crystal, symmetry, case, experiment, functional, remark, result
LaNiRuGe2, I-4m2, -, -, r2SCAN, -, resistivity at 300 K 22.3 μΩ cm
Mg3MnO2(BO3)2, C2/m, -, -, r2SCAN+U, -, rms displacement along one axis at 0 K (Mg) 0.049 Å; rms displacement along one axis at 0 K (Mn) 0.034 Å; rms displacement along one axis at 0 K (B) 0.050 Å; rms displacement along one axis at 0 K (O) 0.052 Å
Mg4Sb2N, I4/mmm, -, -, r2SCAN, -, shear modulus 23.3 GPa; Young's modulus 62.7 GPa; Poisson ratio 0.34; density 4.35 g/cm³; hydrostatic bulk modulus 67.2 GPa; universal anisotropy index 2.0
CuInSn, P4/nmm, -, -, N12, -, density of states within about 0.2 eV of the Fermi level 0.387 states/eV per atom
TaCuZn, I4mm, -, -, r2SCAN, -, reflectance (450 nm) 42 %; reflectance (550 nm) 41 %; reflectance (633 nm) 50 %; reflectance (650 nm) 52 %
PtAlNbO6, P1, -, -, r2SCAN, -, formation energy -2.22 eV per atom
Lu(IO3)3, P21/c, -, -, r2SCAN, -, electron mass within layers 2.8 m_e; electron density of states mass 4.8 m_e; effective density of conduction states at 300 K 2.6e+20 per cm³; distance to the next conduction band 0.00 eV; hole mass 9.7 m_e; hole mass within layers 12 m_e
C16H14Br2N2, P21/c, -, -, r2SCAN+rVV10 shifted to the HSE06 gap, -, onset of direct absorption at 1 per μm 4.11 eV; computed onset above band gap 0.06 eV; onset of direct absorption at 10 per μm 4.25 eV; direct absorption at 589 nm 0.00 per μm; efficiency of an ideal solar cell 0.5 μm thick by direct absorption 0.0 %
Ga11CrSe30, P1, -, -, HSE06, -, computed band gap 1.43 eV
C54 TiSi2, -, V_Ti-mediated Nb_Ti diffusion, -, r2SCAN, -, migration barrier (in all three dimensions) 4.75 eV; top of the highest hop in which the guest moves 4.75 eV
MnCr2Se6, C2/m, T = 300 K, -, r2SCAN+rVV10, -, cubic forces at classical thermal displacements percent of harmonic 19; four phonon percent of heat carrying phonons scattering 6; tunnelling percent of conductivity 2
GdYBr6, C2, -, -, r2SCAN+rVV10, -, layer net moment 7 μB per formula unit; layer thickness between outermost nuclei 3.20 Å; layer spacing in the crystal 6.36 Å; shortest contact between layers 3.91 Å
Ba6Te5S, C2/m, at 600 K, -, r2SCAN+rVV10, -, median free path (heat carriers) 18 nm; median speed (heat carriers) 1.6 km/s; median lifetime (heat carriers) 8.8 ps
ZrOSe, P213, -, -, r2SCAN, -, static dielectric constant 18.7
Mn2OsSn, F-43m, -, -, PET-OMat-S (machine-learned potential), -, lowest optical phonon at the zone centre (negative if imaginary) 148.3 cm⁻¹
HfZrTiS6, P3m1, +1.5% uniaxial strain along [11-20], -, PET-OMat-S+D3(BJ) (machine-learned potential), -, lowest optical phonon at the zone centre (negative if imaginary) -33.36 cm⁻¹
I4/m Hf5Te4(100) on Pca21 ZrO2(100), -, -, -, r2SCAN+rVV10, -, shortest distance across 2.08 Å; interface dipole -0.820 eV
YbPSe4, P-1, -, -, r2SCAN+rVV10, -, "electrons per atom (filled shells, Yb 5d) 1.8; electrons per atom (filled shells, Yb 4f) 13.4; band centre from the Fermi level (filled shells, Yb 4f) -1.37 eV; electrons per atom (filled shells, P 3p) 2.9; electrons per atom (filled shells, Se 4p) 4.4; band centre from the Fermi level (filled shells, Se 4p) -2.31 eV"
Pb3CdTe4, P-43m, -, -, r2SCAN, -, volume 44.8 Å³ per atom
Li8Rh4O11, P1, -, -, r2SCAN, -, computed band gap 0.00 eV
CsRb2Np3S8, R3m, -, -, r2SCAN+rVV10, -, formation energy -1.61 eV per atom
"β-Al0.75In0.25GaO3–β-(Al0.125Ga0.875)2O3 heterointerface, coherently strained to (−201)-oriented β-Ga2O3", -, -, -, a dielectric-dependent hybrid + spin-orbit coupling, this method failed a lab check: barrier for holes, hole barrier from the first layer into the second 0.0928 eV
CsAuBr3, C2/m, -, CsAuBr3 (I4/mmm): band gap = 1.6 eV, HSE06, -, computed least direct gap 1.78 eV
Bi2MgO5, Cmcm, -, -, r2SCAN, -, mean Bader basin volume (Bi) 16.2 Å³; mean Bader basin volume (Mg) 5.2 Å³; mean Bader basin volume (O) 16.9 Å³
Ti3Co, Pnma, -, -, r2SCAN, -, states at the Fermi level per eV per atom of its element (Ti 3d) 0.96; states at the Fermi level per eV per atom of its element (Co 3d) 0.61
LaNiSiH, P4/nmm, -, -, r2SCAN, -, states at the Fermi level 0.55 per eV per atom
BaCu2SnSeS3, P1, -, -, r2SCAN and r2SCAN+rVV10, -, electronic permittivity 7.03; ionic permittivity 3.66; refractive index 2.65; birefringence 0.549; reflectance below the gap 0.205; electronic polarisability 30.9 Å³ per formula unit
ScBrI2, Cm, -, -, LDA, doubtful, mean electron effective mass 3.44 electron masses
MnGa2Te3S, P1, -, -, HSE06, -, computed least direct gap 2.36 eV; computed band gap with spin-orbit coupling 1.96 eV
CuTaPS5, P-1, -, -, r2SCAN+rVV10, -, elastic constant (C11) 128 GPa; elastic constant (C12) 9.1 GPa; elastic constant (C13) 14.9 GPa; elastic constant (C22) 28.8 GPa; elastic constant (C23) 8.3 GPa; elastic constant (C33) 61.7 GPa
LaFe9Si4, I4/mcm, "neutral point defect V_La, La-rich conditions", -, r2SCAN, -, unrelaxed formation energy 5.04 eV; change of net moment 1.1 μB
Mg2Zn3Te2O3, P1, -, -, optB86b-vdW, -, computed smallest direct gap 0.746 eV